First-principles data

Compound	Space group	Theory	Formation energy per atom [eV/atom]
VMnCuO₄	Pnma, No. 62	r2SCAN+U+rVV10	-1.84
Sr2SnSe5	P21212	optB86b-vdW	-1.24